Y2ReC2 [Pnma]
functional: r²SCAN
volume of the conventional unit cell (20 atoms): 332.6 Å³

InGaPAs [R3m]
functional: PBE
conventional cell volume (hexagonal axes, 12 atoms): 301.1 Å³
volume per atom: 25.10 Å³

BeTl2SiTe4 [I-42m]
functional: PET-OMat-S (machine-learned potential)
volume of the unit cell (Z = 2): 489.1 Å³

NaHoF4 [I41/a]
functional: r²SCAN0
cell volume V (24 atoms): 303.1 Å³
volume per atom: 12.63 Å³

Ga2NP [Pmm2]
functional: MACE-MPA-0 (machine-learned potential)
unit cell volume (12 atoms): 191.6 Å³

Ru2Ir2Co [R3m]
functional: PBEsol
volume of the unit cell (hexagonal axes, Z = 3): 197.2 Å³

SbO2F [P4/mmm]
functional: r²SCAN
unit cell volume (Z = 1): 58.48 Å³

cubic antiperovskite Rb3AuO
functional: r²SCAN
cell volume V (Z = 1): 167.2 Å³

Mn3ZnC [Pm-3m]
functional: PBEsol
conventional cell volume (Z = 1): 54.09 Å³

SrRh2P2 [I4/mmm]
functional: PBEsol
unit-cell volume: 178.3 Å³
number of formula units Z: 2

Fr2TeCl6 [Fm-3m]
functional: LC-ωPBE
unit-cell volume: 1241 Å³
number of formula units Z: 4

Sn4As3 [R-3m]
functional: SCAN
cell volume (hexagonal axes, Z = 3): 527.9 Å³